Computed values

## Ti2AuO (space group #63)
DFT (r2SCAN) results
states at Fermi level with spin-orbit coupling: 0.63 per eV per atom

## Li2SrP2O7 (space group #155)
DFT (r2SCAN) results
energy above hull: 61 meV/atom
cohesive energy: 5.34 eV/atom
density: 2.68 g/cm³

## La2Cu3Sn6 (space group Cmcm)
DFT (r2SCAN) results
electrons per atom (filled shells, La 5d): 2.3
band centre from the Fermi level (filled shells, La 5d): -2.35 eV
electrons per atom (filled shells, La 4f): 0.2
band centre from the Fermi level (filled shells, La 4f): -1.65 eV
electrons per atom (filled shells, Cu 3d): 9.7
band centre from the Fermi level (filled shells, Cu 3d): -3.26 eV

## DyY3N4 (space group Pm-3m)
DFT (r2SCAN) results
electron effective mass: 0.22 m_e

## Ti3NbGe2C2 (space group #156)
DFT (r2SCAN) results
shear modulus: 103 GPa
Young's modulus: 258 GPa
Poisson ratio: 0.26
density: 6.23 g/cm³
hydrostatic bulk modulus: 176 GPa
universal anisotropy index: 0.30

## KCu2VSe4 (space group #40)
DFT (r2SCAN) results
mean Bader charge (K): 0.87 e
mean Bader charge (Cu): 0.38 e
mean Bader charge (V): 1.38 e
mean Bader charge (Se): -0.75 e

## C17H15BF2N2O2 (space group #2)
r²SCAN+rVV10 results
electron effective mass: 24.00 m_e

## hollandite-type manganese dioxide, T = 600 K
r²SCAN+U results
lattice thermal conductivity: 24 W/(m K)
isotopically pure lattice thermal conductivity: 24 W/(m K)
lattice thermal conductivity in 100 nm grains: 15 W/(m K)
lattice thermal diffusivity: 7.4 mm²/s
isochoric heat capacity: 3.31 MJ/(m³ K)
heat capacity weighted anharmonic linewidth percent of frequency: 1.1

## calcium manganite (space group #63)
r²SCAN+U results
largest spin moment within a sphere: 2.53 μB
best other order less best altermagnet: -0.4 meV per magnetic atom
experiment: CaMnO3 (perovskite, Pnma): ordered moment 2.7 μB (for Mn, 97% of Mn as Mn4+)

## In5Ga2Sb3As4 (space group R3m), -2.4% uniaxial strain along [0001]
DFT (PBEsol) results
volume: 28.9 Å³/atom

## ZrNb2Al (space group #123)
DFT (r2SCAN) results
plasma frequency: 4.45 eV
rms Fermi velocity: 3.79 ×10⁵ m/s
resistivity times mean free path: 10.6 ×10⁻¹⁶ Ω m²
lowest plasma frequency: 3.82 eV
highest plasma frequency: 4.73 eV
resistivity times mean free path along best axis: 9.97 ×10⁻¹⁶ Ω m²

## La4GePTe2 (space group #10)
r²SCAN+rVV10 results
shear modulus: 36.7 GPa
Young's modulus: 92.3 GPa
Poisson ratio: 0.26
density: 6.03 g/cm³
hydrostatic bulk modulus: 63.7 GPa
universal anisotropy index: 1.4

## Hf6ZnIn5 (space group #65)
DFT (r2SCAN) results
interband ε2 (0.5 eV): 39
interband ε2 (0.75 eV): 29
interband ε2 (1 eV): 18
interband ε2 (1.25 eV): 15
interband ε2 (1.5 eV): 17
interband ε2 (2 eV): 16

## CsCl-type LaIn (space group Pm-3m)
DFT (r2SCAN) results
electrons per atom (filled shells, La 5d): 2.2
band centre from the Fermi level (filled shells, La 5d): -1.74 eV
electrons per atom (filled shells, La 4f): 0.1
band centre from the Fermi level (filled shells, La 4f): -0.99 eV
electrons per atom (filled shells, In 5s): 1.2
band centre from the Fermi level (filled shells, In 5s): -5.35 eV

## LaY2As3 (space group #71)
r²SCAN+rVV10 results
states at the Fermi level: 0.068 per eV per atom

## Sc3Rh4Ga (space group #166)
DFT (r2SCAN) results
mean Bader basin volume (Sc): 9.7 Å³
mean Bader basin volume (Rh): 20.7 Å³
mean Bader basin volume (Ga): 13.5 Å³

## Ca2Ga2SiO6(OH)2 (space group #121), conduction electrons
HSE06 + spin-orbit coupling results
Seebeck coefficient at 900 K (doping 1e+18 per cm³): -536 μV/K
Seebeck coefficient at 900 K (doping 1e+19 per cm³): -339 μV/K
Seebeck coefficient at 900 K (doping 1e+20 per cm³): -157 μV/K

## Na2BeGeP2 (space group #156)
DFT (r2SCAN) results
formation energy: -0.46 eV/atom

## VBO4 (space group #82)
DFT (r2SCAN) results
highest mode slope: -15.5 cm-1/GPa
highest mode Gruneisen parameter: -0.25
least Gruneisen parameter of modes from 50 cm-1: -0.25
bulk modulus: 17 GPa

## monoclinic Pb3(PO4)2 (space group C2/c)
r²SCAN+rVV10 results
electrons per atom (filled shells, Pb 6s): 1.9
band centre from the valence band top (filled shells, Pb 6s): -5.11 eV
electrons per atom (filled shells, Pb 6p): 0.9
band centre from the valence band top (filled shells, Pb 6p): -3.85 eV
electrons per atom (filled shells, P 3p): 1.0
band centre from the valence band top (filled shells, P 3p): -5.16 eV

## Ni5ZnGe3 (space group #193)
DFT (r2SCAN) results
formation energy: -0.18 eV/atom

## LaNiI (space group #164)
r²SCAN+rVV10 results
calculated layer band gap: 0.23 eV
calculated layer least direct gap: 0.31 eV
calculated layer band gap with spin-orbit coupling: 0.24 eV

## RbAmO2 (space group #166)
r²SCAN shifted to the HSE06 gap results
refractive index at long wavelengths: 2.08
electronic permittivity: 4.32
refractive index at 589 nm: 2.34
birefringence at long wavelengths: 0.274
birefringence at 589 nm: 0.546
onset of direct absorption at 1 per μm: 2.23 eV

## Cu2GeO3 (space group C2/m)
hybrid DFT (HSE06) results
calculated least direct gap: 2.47 eV
density: 5.54 g/cm³
energy above competing phases: 86 meV/atom